First-principles data

When Fm-3m NaCl(110) on Pnma CaTiO3(001), fit 2 is calculated with r2SCAN+rVV10 with HSE06 band edges, the valence offset (film less substrate) is -1.53 eV and the conduction offset (film less substrate) is 1.23 eV.

We ran PBEsol on Sc₅As₄Se (Immm) and found that its volume is 19.8 Å³/atom.

We ran r2SCAN+rVV10 on Ca₅Sb₃F (I4/mcm) and found that its electron effective mass is 0.59 m_e.

We ran r2SCAN on the (110) surface of LaNiSn2 (Cmcm) (no spin) and found that its work function is 3.29 eV.

When the CaMg₂As₂(0001) surface (P-3m1) (Mg-terminated, with As beneath, from the bulk band edges) is calculated with HSE06, the surface ionization energy is 3.92 eV.

We ran HSE06 on CrP₂O₈ (C2/c) and found that its calculated least direct gap is 2.01 eV.

When NbPd2Cu (I4/mmm) is calculated with r2SCAN, the absorption of a small sphere in water (400 to 700 nm) is 9.1 μm²/μm³ and the absorption of a small sphere in water (700 to 1350 nm) is 4.0 μm²/μm³.

We ran r2SCAN on Lu₅Ni₁₉B₆ (P6/mmm) and found that its states at the Fermi level per eV per atom of its element (Lu 5d) is 0.31, its states at the Fermi level per eV per atom of its element (Lu 4f) is 0.003, its states at the Fermi level per eV per atom of its element (Ni 3d) is 0.46 and its states at the Fermi level per eV per atom of its element (B 2p) is 0.28.

We ran r2SCAN on thallium at the indium position (site 2 of 4) in RhIn₅ (Pmma) (1/20 substitution) and found that its lattice constant a is 8.908 Å, its lattice constant b is 4.167 Å, its lattice constant c is 7.372 Å, its mean distance from the doped site to its nearest neighbour is 2.839 Å and its change in volume per atom is 0.533 %.

When TiV₃W₄ (Pmmm) is calculated with r2SCAN, the interband ε2 (0.5 eV) is 97, the interband ε2 (0.75 eV) is 33, the interband ε2 (1 eV) is 21, the interband ε2 (1.25 eV) is 18, the interband ε2 (1.5 eV) is 19 and the interband ε2 (2 eV) is 23.

When Ba₂CaReO₆ (P-1) is calculated with r2SCAN, the mean Bader basin volume (Ba) is 22.9 Å³, the mean Bader basin volume (Ca) is 10.8 Å³, the mean Bader basin volume (Re) is 9.1 Å³ and the mean Bader basin volume (O) is 13.5 Å³.

When SrLaCu₄ (Pmmm) is calculated with r2SCAN, the reflectance (450 nm) is 49 %, the reflectance (550 nm) is 46 %, the reflectance (633 nm) is 64 % and the reflectance (650 nm) is 66 %.

When perovskite lanthanum yttriate is calculated with HSE06, the calculated band gap is 6.34 eV.

When V4Ru5Zn (P4/mmm) is calculated with r2SCAN, the field gradient Vzz (Zn) is -1.06 ×10²¹ V/m², the field gradient's asymmetry (Zn) is 0.00, the quadrupole coupling size (Zn) is 3.11 MHz and the highest NQR line (Zn) is 0.934 MHz.

We ran r2SCAN on clinoenstatite (magnesium metasilicate) (P2₁/c) (T/K = 600) and found that its frequency below which heat is carried (50%) is 94 cm-1 and its frequency below which heat is carried (90%) is 350 cm-1.

We ran r2SCAN on Sc2WRu3 (P-3m1) and found that its field gradient Vzz (Sc) is -0.24 ×10²¹ V/m², its field gradient's asymmetry (Sc) is 0.00, its quadrupole coupling size (Sc) is 1.28 MHz, its highest NQR line (Sc) is 0.273 MHz, its field gradient Vzz (W) is 1.04 ×10²¹ V/m² and its field gradient's asymmetry (W) is 0.00.

We ran r2SCAN on Sn2ClF3 (P213) and found that its largest longitudinal e is 0.45 C/m², its largest longitudinal d is 21.7 pC/N, its largest shear d is 37.5 pC/N, its size of hydrostatic d is 0.0 pC/N, its largest longitudinal g is 71.7 mV m/N and its largest thickness coupling k2 is 2.0 %.

When ordered In₂Se₂.₅S₀.₅ (I-4m2) is calculated with r2SCAN, the magnetic moment is 0.00 μB/atom.

We ran LAK on HfVF₆ (Fm-3m) (remark: doubtful: it includes the strain energy of another functional's geometry) and found that its formation energy is -3.89 eV/atom.

When Au8ZnGa2 (P-1) is calculated with r2SCAN, the calculated band gap is 0.00 eV.

When CrCo₂Ni₉ (P4/mmm) is calculated with r2SCAN + SOC, the orbital moments (spins along c, Co) is 0.085 μB and the orbital moments (spins along a, Co) is 0.089 μB.

We ran r2SCAN+rVV10 on YbMg₂Sb₂ (P-3m1) and found that its states at the Fermi level per eV per atom of its element (Yb 5d) is 0.008, its states at the Fermi level per eV per atom of its element (Yb 4f) is 0.82, its states at the Fermi level per eV per atom of its element (Sb 5s) is 0.00 and its states at the Fermi level per eV per atom of its element (Sb 5p) is 0.008.

When BaCa₄Ag₂ (P2₁/m) is calculated with r2SCAN, the magnetisation is 0.012 T and the spin polarisation at Fermi level is 7 %.

We ran r2SCAN on La12Co5Sn (Immm) and found that its magnetic moment is 0.00 μB/atom.

We ran r2SCAN on La5Nb2O12 (C2/m) and found that its percent change of axes for 1 percent of volume (a) is 0.28, its percent change of axes for 1 percent of volume (b) is 0.34 and its percent change of axes for 1 percent of volume (c) is 0.39.

When 237Np Mössbauer spectroscopy of K₂Pd₃NpS₆ (Fmmm) is calculated with r2SCAN, the isomer shift against NpAl2 (Np) is -5 mm/s.

We ran r2SCAN on PdZn₃Al₁₂ (P4/mmm) and found that its interband ε2 (3 eV) is 10 and its interband ε2 (5 eV) is 2.6.

We ran r2SCAN+D4 on YSbSe₃ (R3m) and found that its shear modulus is 20 GPa and its Young's modulus is 50 GPa.

When PdPtSe2 (Pmmm) is calculated with vdW-DF-cx, the density is 8.86 g/cm³ and the energy above competing phases is 101 meV/atom.

We ran r2SCAN+rVV10 on CuHgS4 (P-4) and found that its largest atomic moment is 0.19 μB, its magnetisation is 0.00 T and its lead of parallel spins over the best other order is -7.6 meV per magnetic atom.

We ran r2SCAN+DMFT at 600 K with a fixed double counting on VCrRu₂ (Fm-3m) (double counting: fixed, bands: r2scan, kelvin: 600) and found that its magnetic ions' share of the states at the poorer edge of the gap by DMFT, taken as 0 if there is no gap or a wide band sets it is 0.00 %.

We ran r2SCAN+rVV10 on La₄PtN₂Te₂ (C2/m) and found that its electron mass (at 10° from c) is 0.66 m_e, its electron mass (along b) is 0.81 m_e and its electron mass (at 10° from the normal to the bc plane) is 1.6 m_e.